DFT results

Task: estimate the PBEsol result for ThCr2Si2-type BaZn2As2.
Answer: unit cell volume (Z = 2) 219.3 Å³

Task: estimate the r2SCAN result for Ba2SnS4 (space group No. 40).
Answer: unit cell volume 860.1 Å³ and number of formula units Z 4

Task: estimate the r2SCAN result for Gd2Co3P4 (space group No. 115).
Answer: unit cell volume (9 atoms) 136.1 Å³

Task: estimate the r2SCAN result for SrMoWS6 (space group No. 5).
Answer: unit cell volume (Z = 2) 428.1 Å³

Q: What does r2SCAN give for Pm6UO12 (space group R-3)?
A: The unit cell volume (hexagonal axes, Z = 3) is 880.1 Å³.

Q: What does PET-OMat-S (machine-learned potential) give for TaCuZn2 (space group No. 99)?
A: The unit cell volume is 58.83 Å³ and the number of formula units Z is 1.

Q: What does PBE0 give for La2MoO6 (space group No. 121)?
A: The unit cell volume is 296.8 Å³ and the number of atoms in the cell is 18.

Task: estimate the SevenNet-l3i5 (machine-learned potential) result for Hf2Zn2Ga (space group No. 127).
Answer: unit cell volume (10 atoms) 174.9 Å³